Calculations on GaZnIr₂ (P4/mmm) with LDA yield a lowest ω_opt(Γ) (< 0 if imaginary) of 95.77 1/cm. With PBEsol, we obtain for W₅TaTi₂ (C2/m) (biaxially strained by +4.5% in the (001) plane) a lowest ω_opt(Γ) (< 0 if imaginary) of 108.1 1/cm. Calculations on VMnSi2 (F-43m) with MACE-MPA-0 (machine-learned potential) yield a lowest ω_opt(Γ) (< 0 if imaginary) of 61.62 1/cm. Calculations on RhRuSrSi₂ (I4̄m2) with PET-OMat-S (machine-learned potential) yield a lowest ω_opt(Γ) (< 0 if imaginary) of 127.4 1/cm.